Mo3Co2NiSi3 [P3m1] by DFT (r2SCAN) → unit cell volume 127.2 Å³, number of formula units Z 1
monoclinic Al3N6Sc2Y [Cm] by DFT (r2SCAN) → unit cell volume 255.9 Å³, number of formula units Z 2, volume per atom 10.66 Å³
orthorhombic Ga2InN3 [Cmc2_1] by DFT-PBEsol → cell volume V (Z = 4) 301.9 Å³, volume per atom 12.58 Å³
rhombohedral C4Ni3O12Rb [R32] by r2SCAN+U → unit cell volume (hexagonal axes, 60 atoms) 637.8 Å³, volume per atom 10.63 Å³
rhombohedral F3FrPb [R3c] by DFT (r2SCAN) → unit cell volume (hexagonal axes) 680.7 Å³, number of atoms in the cell 30, volume per atom 22.69 Å³
monoclinic Er2S6Sc3 [C2/m] by DFT (r2SCAN) → unit-cell volume 445.9 Å³, number of atoms in the cell 22
orthorhombic BPdPt2 [Pnma] by DFT (r2SCAN) → unit cell volume 211.0 Å³, number of formula units Z 4
Ga2Sn2Se5 [Pna21] by r2SCAN+rVV10 → unit cell volume 955.8 Å³, number of formula units Z 4
tetragonal Ag2PbTe4Zn [I-4] by N12 → volume of the unit cell 520.7 Å³, number of atoms in the cell 16
triclinic CuMg11Ni12O24 [P-1] by r2SCAN+U → cell volume 441.1 Å³, number of atoms in the cell 48
orthorhombic InO3P [Pnma] by GAM → unit cell volume 259.3 Å³, number of atoms in the cell 20
Ta2Pt3Zn [P4/mmm] by DFT (r2SCAN) → volume of the unit cell (6 atoms) 92.82 Å³, volume per atom 15.47 Å³
triclinic C11H14N3O5P [P-1] by r2SCAN+rVV10 → unit-cell volume (68 atoms) 641.2 Å³
trigonal CaMg2Sb2 [P-3m1] by r2SCANh → unit-cell volume (5 atoms) 141.9 Å³
cementite-type Pd3Si by HSE06+D3 → unit cell volume (16 atoms) 220.2 Å³
orthorhombic La2Ni3 [Cmce] by DFT-PBEsol → cell volume V 365.6 Å³, number of formula units Z 4